DFT results

When VBO4 in P-43n is calculated with r²SCAN+U, the magnetic moment is 0.00 μB/formula unit.
We ran r²SCAN+U on ZrCr2NiO6 in P2/c and found that its magnetic moment is 0.00 μB/formula unit.
We ran AM05 on Fe7Pt8Ni in Cmmm (remark: another spin order may be lower) and found that its magnetic moment is 23.56 μB per formula unit.
When RuY2Ge2 in C2/m is calculated with LDA, the total spin moment per formula unit is 0.00 μB.
We ran r²SCAN+U on InNi3IO8 in R-3m and found that its net magnetic moment is 0.00 μB per formula unit.
When CaCo4In6 in I-42m is calculated with vdW-DF-C09 (remark: other calculations of this phase find no net moment), the net magnetic moment is 3.78 μB/formula unit.
We ran r2SCAN on BaCuAmS3 in Cmcm and found that its total magnetic moment per formula unit is 6.0 μ_B.
We ran revPBE on ReVSe4 in P-6m2 and found that its total spin moment per formula unit is 0.38 μB.